When PdNaIO6 (space group P-31c) is calculated with HSE06, the calculated least direct gap is 3.45 eV, the calculated band gap with spin-orbit coupling is 3.43 eV and the calculated least direct gap with spin-orbit coupling is 3.43 eV. We ran r2SCAN on Ga7Ba8 (space group P213) and found that its calculated least direct gap is 0.14 eV. We ran r2SCAN on Rb2CoNp3O12 (space group R-3m) and found that its calculated least direct gap is 0.67 eV and its calculated band gap with spin-orbit coupling is 0.43 eV. We ran HSE06 on PrRbSiTe4 (space group P21/m) (remark: 4f levels left out) and found that its calculated least direct gap is 1.67 eV, its calculated band gap with spin-orbit coupling is 1.42 eV and its calculated least direct gap with spin-orbit coupling is 1.53 eV. We ran HSE06 on YbCsP2O7 (space group P21/c) and found that its calculated least direct gap is 4.95 eV. We ran HSE06 on C8H14N2O7 (space group P-1) and found that its calculated least direct gap is 5.62 eV and its calculated band gap with spin-orbit coupling is 5.60 eV. When In2TlF7 (space group Cmmm) is calculated with r2SCAN, the calculated least direct gap is 4.65 eV and the calculated band gap with spin-orbit coupling is 4.35 eV. When C24H24MnN2O8 (space group P-1) is calculated with HSE06, the calculated least direct gap is 2.70 eV.